| formula | space group | system | method | result |
|---|---|---|---|---|
| C54 TiSi2 | Fddd | -0.8% biaxial strain in the (100) plane | PBEsol+DMFT | largest lasting moment of a d shell in the paramagnet 0.045 μB; largest instantaneous moment of a d shell 1.638 μB; mass enhancement of the quasiparticles 1.093 |
| TaW2Ru | F-43m, No. 216 | - | PBEsol | elastic Debye temperature 357.6 K |
| C49 ZrSi2 (010)/fcc Pb (100) stack | - | - | r²SCAN+rVV10 | work of separation 1.96 J/m²; shortest distance across 2.87 Å |
| Sb2Se2S | Pnma, No. 62 | - | a fit to the RPA's screening (on r²SCAN's bands) | inverse range of the screening 1.19 Å⁻¹ |
| Al2CS | I-42d, No. 122 | conduction-band electrons | r²SCAN+SOC | highest power factor over relaxation time (with a coefficient of at least 100 microvolt per K, 300 K) 2.5 ×10¹⁰ W/(m K² s); highest power factor over relaxation time (with a coefficient of at least 100 microvolt per K, 600 K) 12 ×10¹⁰ W/(m K² s); highest power factor over relaxation time (with a coefficient of at least 100 microvolt per K, 900 K) 31 ×10¹⁰ W/(m K² s) |
| Mn2Si(P2O7)2 | C2/c, No. 15 | - | r²SCAN+U | elastic constant (C44) 32.8 GPa; elastic constant (C55) 54.5 GPa; elastic constant (C66) 47.6 GPa; elastic constant (C15) -19.1 GPa; elastic constant (C25) -12.1 GPa; elastic constant (C35) -3.2 GPa |
| Mg5ZnO6 | P-3m1 | at 10 GPa | r2SCAN | volume 8.9 Å³ per atom |
| Ba5Au2Zn5 | C2/m, No. 12 | - | r2SCAN | colour CIELAB (L*) 80; colour CIELAB (a*) 0.00; colour CIELAB (b*) 2; colour CIELAB (C*) 2 |